Calculated properties

DFT-PBEsol predicts that Al₂HgSn (No. 8) has a unit cell volume of 167.3 Å³, a number of formula units Z of 2 and a volume per atom of 20.91 Å³.

DFT-r2SCAN gives AlNOZn (No. 26) a unit cell volume (8 atoms) of 88.16 Å³.

DFT-r2SCAN predicts that Ge₃MgMn₄ (No. 99) has a unit cell volume (16 atoms) of 261.3 Å³.

PET-OMATPES (a learned potential that was trained on r2SCAN), at its own relaxed structure and not DFT's gives rhombohedral Ni₃S₂ a unit cell volume (hexagonal axes) of 196.5 Å³ and a number of atoms in the cell of 15.

r2SCAN+SOC predicts that CGeY₂ (No. 194) has a unit cell volume of 167.3 Å³, a number of formula units Z of 2 and a volume per atom of 20.91 Å³.

DFT-r2SCAN predicts that CoO₈P₂Si (No. 5) has a unit cell volume of 326.2 Å³ and a number of atoms in the cell of 24.

DFT-PBEsol gives Ga₃Pd₂Sr (No. 191) a unit cell volume of 109.4 Å³ and a number of atoms in the cell of 6.

MEAM (force field) predicts that Co₄Ni (No. 87) has a unit cell volume of 110.5 Å³ and a number of formula units Z of 2.

DFT-HSE06 gives Ir₄P₃SbScTa₂Y (No. 6) a unit cell volume (12 atoms) of 221.1 Å³.

HSE06+D3 gives AuI (No. 129) a unit cell volume (Z = 2) of 110.6 Å³.

DFT-r2SCAN predicts that TiCo2Al3 (P4/mmm) has a unit cell volume (Z = 1) of 76.89 Å³ and a volume per atom of 12.82 Å³.

PET-OMat-S (machine-learned potential) predicts that Ge₁₀Si₃Sn₃ (No. 44) has a unit cell volume of 813.1 Å³ and a number of atoms in the cell of 32.